{"formula": "NiSi₂", "sg": "I4/mcm, tetragonal", "xc": "r²SCAN+rVV10", "unit cell volume (12 atoms) [Å³]": 145.4, "volume per atom [Å³]": 12.12}
{"formula": "Mn2Cd2N", "sg": "Cmmm", "xc": "GGA-PBEsol", "unit cell volume [Å³]": 143.9, "number of formula units Z": 2}
{"formula": "HfNbTi₂N₂", "sg": "Pm, monoclinic", "xc": "r²SCAN", "unit cell volume (Z = 1) [Å³]": 79.99}
{"formula": "K2PdSe10", "sg": "Pbam", "xc": "BLYP", "remark": "it relaxed far from the starting structure", "unit cell volume [Å³]": 2121, "number of formula units Z": 4}
{"formula": "Ce3Co2Zn2", "sg": "C2/m", "xc": "r²SCAN", "unit cell volume [Å³]": 285.1, "number of atoms in the cell": 14, "volume per atom [Å³]": 20.36}
{"formula": "Ca₃Ag", "sg": "P6̄m2, hexagonal", "xc": "r²SCAN", "unit cell volume [Å³]": 144.5, "number of formula units Z": 1}
{"formula": "K₃BrCl₂F₆", "sg": "C2/m, monoclinic", "xc": "PET-MAD-S 1.6 (machine-learned potential)", "unit cell volume [Å³]": 562.0, "number of formula units Z": 2}
{"formula": "CuZnGa₆", "sg": "C2/m, monoclinic", "xc": "r²SCAN", "unit cell volume (16 atoms) [Å³]": 270.1, "volume per atom [Å³]": 16.88}
{"formula": "Ca₂GaSbP", "sg": "P2₁/m, monoclinic", "xc": "r²SCAN+rVV10", "unit cell volume (Z = 2) [Å³]": 266.3, "volume per atom [Å³]": 26.63}
{"formula": "W₂AlNi", "sg": "Pmm2, orthorhombic", "xc": "r²SCAN", "unit cell volume (4 atoms) [Å³]": 57.08}
{"formula": "Ba₂PdIn₂", "sg": "C2/m, monoclinic", "xc": "r²SCAN", "unit cell volume (Z = 4) [Å³]": 665.0}
{"formula": "AuAgZn₂In₂", "sg": "P3m1, trigonal", "xc": "GGA-PBEsol", "unit cell volume (Z = 1) [Å³]": 116.6}